Computed values

C14 Laves phase CaLi2 (P6_3/mmc); PBEsol; unit cell volume: 325.8 Å³; number of atoms in the cell: 12
trigonal HfSn2S4Se2 (P-3m1); BEEF-vdW; cell volume (Z = 1): 237.8 Å³; volume per atom: 26.42 Å³
hexagonal TiSn (P6_3/mmc); PBEsol; volume of the unit cell (Z = 2): 104.4 Å³
monoclinic Au2HfS3 (Pm); r2SCAN+rVV10; unit-cell volume (72 atoms): 1547 Å³; volume per atom: 21.48 Å³
rhombohedral TiNb3O6 (R-3); r2SCAN+U; unit cell volume (hexagonal axes): 786.0 Å³; number of atoms in the cell: 60; volume per atom: 13.10 Å³
orthorhombic BaFe2(P2O7)F2 (Pmmn); r2SCAN+U; unit cell volume: 374.9 Å³; number of atoms in the cell: 28
Cd3ZnO4 (R-3m); r2SCAN; cell volume (hexagonal axes): 291.8 Å³; number of atoms in the cell: 24
trigonal CaZn2P2 (P-3m1); r2SCAN; unit-cell volume (5 atoms): 95.00 Å³; volume per atom: 19.00 Å³
hexagonal TiIrP (P-62m); PET-MAD-S 1.6 (machine-learned potential); volume of the unit cell (9 atoms): 125.6 Å³
Sb2OS2 (C2/m); MACE-MPA-0+D3(BJ) (machine-learned potential); conventional cell volume (Z = 4): 426.9 Å³
AlBiS2 (P2/c); PET-OMat-S (machine-learned potential); volume of the conventional unit cell (8 atoms): 179.4 Å³; volume per atom: 22.42 Å³
tetragonal SrPrCo4P4 (P4/mmm); r2SCAN; cell volume (Z = 1): 160.1 Å³
orthorhombic ZnMoTeO6 (P2_12_12); r2SCAN+D4; unit-cell volume (Z = 2): 233.5 Å³; volume per atom: 12.97 Å³
In2AlSb2As (P3m1); PET-MAD-S 1.6 (machine-learned potential); cell volume V (6 atoms): 184.8 Å³
orthorhombic KTh2Te6 (Amm2); r2SCAN+rVV10; volume of the conventional unit cell (Z = 2): 641.7 Å³
delta′-NbN (P63/mmc); revPBE; unit cell volume: 43.51 Å³; number of formula units Z: 2
orthorhombic FeMn3B2 (Fmm2); HSE06; conventional cell volume (Z = 4): 200.1 Å³
orthorhombic SrNiAl2 (Cmcm); r2SCAN; unit cell volume: 333.6 Å³; number of formula units Z: 4
orthorhombic Ca2Co2BSi (Immm); HSE06; unit-cell volume (Z = 2): 210.9 Å³; volume per atom: 17.57 Å³
trigonal Ga2SeS (P-3m1); LDA; volume of the unit cell: 177.8 Å³; number of formula units Z: 2
Cs2AgCoCl6 (P-3m1); HSE06; unit-cell volume (Z = 1): 306.8 Å³
CdZn5O6 (Cm); PBE; volume of the unit cell: 311.8 Å³; number of formula units Z: 2
tetragonal ThFe4P2 (P4_2/mnm); r2SCAN; conventional cell volume: 202.9 Å³; number of formula units Z: 2
geikielite (MgTiO3); LAK; unit cell volume (hexagonal axes, 30 atoms): 311.7 Å³